Computed values

| Crystal | Method | Remark | Electron barrier height [eV] | Hole barrier height [eV] |
|---|---|---|---|---|
| interface between ZrSi and H-terminated diamond(111) | r²SCAN with HSE06 band edges | this method failed its lab check | 4.12 | 1.17 |
| ML MoTe₂ supported on Tl(10-10) | r²SCAN+rVV10 with HSE06 band edges | this method failed a lab check: a barrier's change between two contacts, against spectra | 0.345 | 1.031 |
| YSb(100) (Fm-3m) on top of TeO₃(12-32) (R-3c) | r²SCAN+rVV10 with HSE06 band edges | this method failed a lab check: a barrier's change between two metals on one substrate | -0.16 | 3.30 |
| ML WSSe (S side down) supported on Pd(100) | r²SCAN+rVV10 with HSE06 band edges | this method failed a lab check: a barrier's change between two contacts, against spectra | 0.917 | 1.013 |